{"compound": "CaZn(CO3)2", "space_group": "I-42d", "method": "r²SCAN", "magnetic moment [μB/formula unit]": 0.00}
{"compound": "Pb2MnO4", "space_group": "P-42_1c, #114", "method": "r2SCANh", "remark": "in its own antiferromagnetic order", "magnetic moment [μB/formula unit]": 0.00}
{"compound": "Co3NiB4", "space_group": "Pmm2", "method": "r²SCAN", "magnetic moment [μB/formula unit]": 0.00}
{"compound": "Ir4Zn3Si", "space_group": "Im-3m", "method": "r²SCAN", "magnetic moment [μB/formula unit]": 0.00}
{"compound": "KNi2F6", "space_group": "C2/c", "method": "r²SCAN", "magnetic moment [μB/formula unit]": 0.00}
{"compound": "Y3Co2Zn", "space_group": "P4/mmm", "method": "GGA-PBEsol", "remark": "another spin order may be lower", "magnetic moment [μB/formula unit]": 0.60}
{"compound": "MnCoGe", "space_group": "I4mm", "method": "r²SCAN", "remark": "doubtful: it relaxed to a cell whose proportions differ from the given one's by over 8%; another spin order may be lower", "magnetic moment [μB/formula unit]": 5.37}
{"compound": "rutile VO2", "space_group": "P42/mnm", "method": "DFT-LDA", "magnetic moment [μB/formula unit]": 0.98}
{"compound": "MgGa5", "space_group": "P-62m, #189", "method": "r²SCAN", "magnetic moment [μB/formula unit]": 0.00}
{"compound": "CsMn2AsPo", "space_group": "I4mm, #107", "method": "r2SCAN+rVV10", "magnetic moment [μB/formula unit]": 0.00}
{"compound": "Fe7Pd9", "space_group": "I4/mmm, #139", "method": "r²SCAN", "remark": "not the ground state", "magnetic moment [μB/formula unit]": 4.43}
{"compound": "Ti2TaCrN3", "space_group": "C2/m", "method": "GGA-PBEsol", "magnetic moment [μB/formula unit]": 0.40}
{"compound": "L12 HfRh3", "method": "r2SCAN+D4", "magnetic moment [μB/formula unit]": 0.00}
{"compound": "GaCr2RhO6", "space_group": "C2/c, #15", "method": "HSE", "magnetic moment [μB/formula unit]": 0.00}
{"compound": "Sc3Zr3C2S4", "space_group": "P-6m2, #187", "method": "r²SCAN", "remark": "the magnetic order is undecided", "magnetic moment [μB/formula unit]": 0.84}
{"compound": "CsFe2AsO3(AsO4)", "space_group": "P1", "method": "r2SCAN+U", "magnetic moment [μB/formula unit]": 0.00}
{"compound": "Mn2CoS2O4", "space_group": "Cm, #8", "method": "rev-vdW-DF2", "remark": "another spin order may be lower", "magnetic moment [μB/formula unit]": 5.17}
{"compound": "PaSi3", "space_group": "Pm-3m, #221", "method": "r²SCAN", "magnetic moment [μB/formula unit]": 0.00}
{"compound": "Ga2AsSeI", "space_group": "Pmn21", "method": "rev-vdW-DF2", "magnetic moment [μB/formula unit]": 0.00}
{"compound": "NiIn2S4", "space_group": "P-3m1, #164", "method": "r2SCAN+rVV10", "magnetic moment [μB/formula unit]": 0.00}
{"compound": "CuPuCl4", "space_group": "C2/c", "method": "r2SCAN+rVV10", "magnetic moment [μB/formula unit]": 5.00}
{"compound": "NaZn13", "space_group": "Fm-3c, #226", "method": "r²SCAN", "magnetic moment [μB/formula unit]": 0.00}
{"compound": "Cs4K2Mn2O7", "space_group": "P2_1/c, #14", "method": "PBE+U", "remark": "another spin order may be lower", "magnetic moment [μB/formula unit]": 6.0}
{"compound": "LiMgAlS3", "space_group": "Cc", "method": "r²SCAN", "magnetic moment [μB/formula unit]": 0.00}